First-principles data

Ge2Sn4SiC [#38] / PBEsol / conventional cell volume: 396.8 Å³ / number of formula units Z: 2
Hf2Ti2MoN5 [#160] / SevenNet-0 (machine-learned potential) / cell volume V (hexagonal axes): 315.9 Å³ / number of formula units Z: 3
InBSb2 [#160] / r2SCAN / unit cell volume (hexagonal axes): 315.4 Å³ / number of formula units Z: 3
WMoN2 [#164] / PBEsol / volume of the unit cell: 39.43 Å³ / number of formula units Z: 1
Cs2SrP2O6 [#166] / r2SCAN / unit cell volume (hexagonal axes, Z = 3): 582.4 Å³ / volume per atom: 17.65 Å³
beta-Na3SbS4 / MACE-MPA-0 (machine-learned potential) / unit cell volume (Z = 2): 384.6 Å³
CsTaVS5 [P-1] / r²SCAN+rVV10 / unit-cell volume (Z = 2): 410.7 Å³ / volume per atom: 25.67 Å³
MgH2SO4F2 [#14] / r²SCAN+rVV10 / unit cell volume: 452.8 Å³ / number of atoms in the cell: 40 / volume per atom: 11.32 Å³
Sr2TiGeO6 [#225] / r2SCAN / cell volume V: 457.6 Å³ / number of formula units Z: 4
SrMgZn2Ga2 [#164] / r2SCAN / unit-cell volume (6 atoms): 123.8 Å³
Mg3N2 [#194] / PBEsol / volume of the conventional unit cell (Z = 2): 125.7 Å³ / volume per atom: 12.57 Å³
C34H28N4 [#12] / HSE06+D3(BJ) / conventional cell volume: 1294 Å³ / number of atoms in the cell: 132 / volume per atom: 9.807 Å³
LaAuSe2 [Pa-3] / r²SCAN+rVV10 / volume of the conventional unit cell: 417.3 Å³ / number of formula units Z: 4
In2Al5AsSb4P2 [Cm] / PBEsol / volume of the conventional unit cell: 748.9 Å³ / number of atoms in the cell: 28
MnGa4 [#229] / BLYP / unit-cell volume (Z = 2): 186.9 Å³
Cu2NiSn [#129] / PET-OMat-S (machine-learned potential) / unit-cell volume: 111.1 Å³ / number of formula units Z: 2